DFT results

## Y3Ni2Zn3 (P-62m)
r2SCAN results
energy of formation: -0.38 eV/atom

## La2CuAg3Sn4 (P-4m2)
r2SCAN results
energy of formation: -0.44 eV/atom

## N1 O2 Sr1 Ta1 (C2221, orthorhombic)
r2SCAN results
energy of formation: -2.68 eV/atom

## Ag1 Cr1 P2 S6 (P-31c, trigonal)
r2SCAN results
energy of formation: -0.48 eV/atom

## S4 Sc3 (Cmmm, orthorhombic)
r2SCAN+rVV10 results
energy of formation: -2.24 eV/atom

## C8H8OS (P21/c, monoclinic)
r2SCAN+rVV10 results
energy of formation: -0.07 eV/atom

## Ag2 Cd1 Ge1 Te4 (I-4, tetragonal)
r2SCAN results
energy of formation: -0.22 eV/atom

## Al2 C2 Nb1 Zr3 (P3m1, trigonal)
r2SCAN results
energy of formation: -0.70 eV/atom